Calculated properties

Crystal & Theory & Remark & Result \\
\hline
Ca3Mo on amorphous HfO2 & r²SCAN with HSE06 band edges & a learned potential made the glass; doubtful & Schottky barrier height for holes 4.59 eV \\
Fe3Y/a-Al2O3 gate stack & r²SCAN with HSE06 band edges & a learned potential made the glass; doubtful & Schottky barrier height for holes 4.823 eV \\
crystalline YZrN2/a-Al2O3 gate stack, with 2 O/nm² at the interface & r²SCAN with HSE06 band edges & a learned potential made the glass; doubtful & Schottky barrier height for holes 4.41 eV \\
Y3Ta/a-ZrO2 gate stack & r²SCAN with HSE06 band edges & a learned potential made the glass; doubtful & Schottky barrier height for holes 4.359 eV \\
ML BiOBr in contact with Cd (0001) & r²SCAN+rVV10 with HSE06 band edges & this method failed a lab check: a barrier's change between two contacts, against spectra & Schottky barrier height for holes 3.528 eV \\
crystalline Pd3Pt/a-Al2O3 gate stack, with 7 O/nm² at the interface & r²SCAN with HSE06 band edges & a learned potential made the glass; doubtful & Schottky barrier height for holes 1.574 eV \\
GaN/a-Ti0.6Hf0.4O2 interface & r²SCAN with hybrid band edges & a learned potential made the glass & valence band discontinuity (hole barrier) 0.936 eV \\
PtRh/a-ZrO2 gate stack & r²SCAN with HSE06 band edges & a learned potential made the glass; doubtful & Schottky barrier height for holes 2.962 eV \\
crystalline TaVN2/a-HfSiO4 gate stack & r²SCAN with HSE06 band edges & a learned potential made the glass; doubtful & Schottky barrier height for holes 4.755 eV \\
amorphous Y0.8Zr0.2O1.16N0.29 on 4H-SiC & r²SCAN with hybrid band edges & a learned potential made the glass & valence band discontinuity (hole barrier) 1.116 eV \\
CoHf on amorphous ZrO2 & r²SCAN with HSE06 band edges & a learned potential made the glass; doubtful & Schottky barrier height for holes 4.08 eV \\
Be on amorphous HfO2 & r²SCAN with HSE06 band edges & a learned potential made the glass; doubtful & Schottky barrier height for holes 4.37 eV \\
Ru3Ca/a-HfO2 gate stack & r²SCAN with HSE06 band edges & a learned potential made the glass; doubtful & Schottky barrier height for holes 4.49 eV \\
AgSr on amorphous Al2O3 & r²SCAN with HSE06 band edges & a learned potential made the glass; doubtful & Schottky barrier height for holes 5.052 eV \\
crystalline TiAlN2 on amorphous Al2O3 with 7 O/nm² between them & r²SCAN with HSE06 band edges & a learned potential made the glass; doubtful & Schottky barrier height for holes 1.922 eV \\
GaN/a-B0.9Al0.1O1.29N0.14 interface & r²SCAN with hybrid band edges & a learned potential made the glass & valence band discontinuity (hole barrier) 1.10 eV \\
4H-SiC/a-AlO1.29N0.14 interface & r²SCAN with hybrid band edges & a learned potential made the glass & valence band discontinuity (hole barrier) 2.382 eV \\
Mo3Al/a-ZrO2 gate stack & r²SCAN with HSE06 band edges & a learned potential made the glass; doubtful & Schottky barrier height for holes 3.97 eV \\
amorphous Al0.7B0.3O1.5 on GaN & r²SCAN with hybrid band edges & a learned potential made the glass & valence band discontinuity (hole barrier) 1.66 eV \\
CoPd on amorphous Al2O3 & r²SCAN with HSE06 band edges & a learned potential made the glass; doubtful & Schottky barrier height for holes 3.548 eV \\